Computed values

r2SCAN+rVV10 shifted to the HSE06 gap run on K3Nd3P4S16 in C2/c, no. 15 finished: long-wavelength limit of the optical refractive index n∞ = 2.12, ion-clamped dielectric constant = 4.50, n(589 nm) = 2.20, static electronic birefringence = 0.062, birefringence at a wavelength of 589 nm = 0.075, Abbe number = 19
r2SCAN shifted to the HSE06 gap run on Ca3AlAs3 in Pnma finished: long-wavelength limit of the optical refractive index n∞ = 2.91, ion-clamped dielectric constant = 8.45, n(589 nm) = 3.39, static electronic birefringence = 0.026, birefringence at a wavelength of 589 nm = 0.016, direct absorption edge (α = 1 μm⁻¹) = 1.88 eV
r2SCAN shifted to the HSE06 gap run on olivine-type CaYGaO4 finished: long-wavelength limit of the optical refractive index n∞ = 1.80, ion-clamped dielectric constant = 3.23, n(589 nm) = 1.82, static electronic birefringence = 0.007, birefringence at a wavelength of 589 nm = 0.007, Abbe number = 46
r2SCAN shifted to the HSE06 gap run on chalcopyrite-type ZnSnP2 finished: long-wavelength limit of the optical refractive index n∞ = 3.14, ion-clamped dielectric constant = 9.88, n(589 nm) = 3.66, static electronic birefringence = 0.022, birefringence at a wavelength of 589 nm = 0.026, direct absorption edge (α = 1 μm⁻¹) = 1.72 eV; vs lab value: electronic permittivity 8.08 (chalcopyrite, 300 K)
r2SCAN+rVV10 shifted to the HSE06 gap run on PdPBr3 in C2/m, no. 12 finished: long-wavelength limit of the optical refractive index n∞ = 2.20, ion-clamped dielectric constant = 4.84, n(589 nm) = 2.37, static electronic birefringence = 0.269, birefringence at a wavelength of 589 nm = 0.391, direct absorption edge (α = 1 μm⁻¹) = 2.55 eV
r2SCAN+rVV10 shifted to the HSE06 gap run on C10H7N3O in P-1, no. 2 finished: long-wavelength limit of the optical refractive index n∞ = 1.92, ion-clamped dielectric constant = 3.67, n(589 nm) = 2.03, static electronic birefringence = 0.739, birefringence at a wavelength of 589 nm = 0.937, direct absorption edge (α = 1 μm⁻¹) = 3.37 eV
r2SCAN+rVV10 shifted to the HSE06 gap run on RbAg2PS4 in I-42m, no. 121 finished: long-wavelength limit of the optical refractive index n∞ = 2.31, ion-clamped dielectric constant = 5.36, n(589 nm) = 2.43, static electronic birefringence = 0.137, birefringence at a wavelength of 589 nm = 0.152, direct absorption edge (α = 1 μm⁻¹) = 3.40 eV
r2SCAN shifted to the HSE06 gap run on Li3Mg2OsO6 in C2/m finished: long-wavelength limit of the optical refractive index n∞ = 2.01, ion-clamped dielectric constant = 4.02, n(589 nm) = 2.09, static electronic birefringence = 0.095, birefringence at a wavelength of 589 nm = 0.131, Abbe number = 13
r2SCAN shifted to the HSE06 gap run on K2HgNp3O12 in C2/m, no. 12 finished: long-wavelength limit of the optical refractive index n∞ = 2.04, ion-clamped dielectric constant = 4.16, n(589 nm) = 2.13, static electronic birefringence = 0.105, birefringence at a wavelength of 589 nm = 0.158, direct absorption edge (α = 1 μm⁻¹) = 3.46 eV
r2SCAN shifted to the HSE06 gap run on YSiS3 in P21/c, no. 14 finished: long-wavelength limit of the optical refractive index n∞ = 2.48, ion-clamped dielectric constant = 6.16, n(589 nm) = 2.61, static electronic birefringence = 0.019, birefringence at a wavelength of 589 nm = 0.018, Abbe number = 15
r2SCAN shifted to the HSE06 gap run on AlNb3(PO4)6 in R3 finished: long-wavelength limit of the optical refractive index n∞ = 1.77, ion-clamped dielectric constant = 3.14, n(589 nm) = 1.81, static electronic birefringence = 0.016, birefringence at a wavelength of 589 nm = 0.019, Abbe number = 25
r2SCAN+rVV10 shifted to the HSE06 gap run on Rb2ZrIBr5 in I4mm, no. 107 finished: long-wavelength limit of the optical refractive index n∞ = 1.95, ion-clamped dielectric constant = 3.80, n(589 nm) = 2.04, static electronic birefringence = 0.025, birefringence at a wavelength of 589 nm = 0.038, Abbe number = 13